Simulation summary

We ran PBE+U on the lithium silver vanadium oxide LiAg2VO4 (No. 31) and found that its conventional cell volume (16 atoms) is 222.1 Å³.
We ran r²SCAN+rVV10 on the silver tungsten sulfide Ag2WS4 (No. 111) and found that its conventional cell volume (Z = 1) is 181.4 Å³.
When MgVS2 (R-3m) is calculated with r²SCAN+rVV10, the conventional cell volume (hexagonal axes, 12 atoms) is 200.2 Å³.
We ran r²SCAN+rVV10 on the tin telluride SnTe2 (No. 58) and found that its conventional cell volume is 208.7 Å³, its number of atoms in the cell is 6 and its volume per atom is 34.79 Å³.
We ran r2SCAN meta-GGA on BaCoSe2O8 (No. 12) and found that its conventional cell volume is 358.6 Å³ and its number of atoms in the cell is 24.
When the mercury oxide HgO (No. 154) is calculated with r²SCAN+D3(BJ), the conventional cell volume is 97.27 Å³, the number of atoms in the cell is 6 and the volume per atom is 16.21 Å³.
When the zinc yttrium oxide ZnY2O4 (No. 227) is calculated with DFT-LDA, the conventional cell volume is 761.2 Å³ and the number of formula units Z is 8.
When V2PdAg intermetallic (No. 123) is calculated with GGA-PBEsol, the conventional cell volume (Z = 1) is 56.57 Å³ and the volume per atom is 14.14 Å³.
We ran HSE12s on the titanium niobium molybdenum germanide Ti3NbMoGe3 (No. 99) and found that its conventional cell volume is 129.0 Å³ and its number of formula units Z is 1.
When TaTi2VSi4 (Pmm2) is calculated with PET-OMAD-S (machine-learned potential) (remark: doubtful: it relaxed to a cell whose proportions differ from the given one's by over 8%), the conventional cell volume is 115.4 Å³ and the number of atoms in the cell is 8.
We ran r2SCAN meta-GGA on Ag4TiTe2S2 (No. 5) and found that its conventional cell volume (18 atoms) is 459.6 Å³.
When ordered Zr0.5Ti1.5Ge (No. 42) is calculated with MS-PBEl, the conventional cell volume is 413.1 Å³ and the number of atoms in the cell is 24.
When SnV2S5Te (P3m1) is calculated with r²SCAN+D3(BJ), the conventional cell volume (Z = 1) is 182.7 Å³.
When the calcium palladium nitride Ca4Pd2N (No. 139) is calculated with GGA-PBEsol, the conventional cell volume (Z = 2) is 318.1 Å³.
When Mg2BeSi3N6 (No. 4) is calculated with r2SCAN meta-GGA, the conventional cell volume is 235.0 Å³ and the number of atoms in the cell is 24.
When the iridium germanide IrGe (No. 166) is calculated with r²SCAN+SOC, the conventional cell volume (hexagonal axes) is 200.8 Å³ and the number of atoms in the cell is 12.